Computed values

[DFT (r2SCAN)] Co₂Al (P6₃/mmc): cell volume = 70.21 Å³, number of formula units Z = 2
[SCAN] MgAu₂SnS₄ (P4̄2m): unit cell volume (Z = 1) = 184.1 Å³
[DFT-PBEsol] Ba₄SSe₃ (R3̄m): unit cell volume (hexagonal axes) = 821.4 Å³, number of atoms in the cell = 24
[r²SCAN+rVV10] La₂(CN₂)₃ (C2/c): volume of the unit cell = 608.5 Å³, number of atoms in the cell = 44
[hybrid DFT (HSE06)] KZn4Sb3O12 (R3): volume of the unit cell (hexagonal axes, 60 atoms) = 755.4 Å³
[optB88-vdW] Sn₅Pb₄Si (Cm): conventional cell volume = 761.7 Å³, number of atoms in the cell = 20, volume per atom = 38.08 Å³
[MS-PBEl] BaAu₂Sn₂ (I4/mmm): unit cell volume = 262.0 Å³, number of atoms in the cell = 10
[PET-OMat-S (machine-learned potential)] Ga₃AlAs₃Sb (R3m): volume of the unit cell (hexagonal axes, 24 atoms) = 606.5 Å³
[DFT (r2SCAN)] Y₅Ni₂ (C2/c): unit cell volume (Z = 4) = 718.5 Å³
[SevenNet-l3i5+D3(BJ) (machine-learned potential)] KPbTlBr6 (P312): volume of the unit cell (Z = 1) = 328.8 Å³, volume per atom = 36.54 Å³
[PET-MAD-S 1.6 (machine-learned potential)] Tl₄InBr₃I₂ (C2/m): unit cell volume = 796.5 Å³, number of atoms in the cell = 20, volume per atom = 39.83 Å³
[DFT (r2SCAN)] FeOs (Pm-3m): volume of the unit cell (Z = 1) = 25.88 Å³, volume per atom = 12.94 Å³
[DFT (r2SCAN)] LuMg₂Rh (Cmcm): cell volume = 329.8 Å³, number of atoms in the cell = 16
[r²SCAN+rVV10] Y₅In (P4/mmm): cell volume (Z = 1) = 184.9 Å³, volume per atom = 30.82 Å³
[PET-OMat-S (machine-learned potential)] TiTaCoAl₃ (Amm2): volume of the conventional unit cell = 179.8 Å³, number of formula units Z = 2
[DFT (LDA)] In₂GaAlO₆ (P6̄m2): conventional cell volume = 110.5 Å³, number of atoms in the cell = 10, volume per atom = 11.05 Å³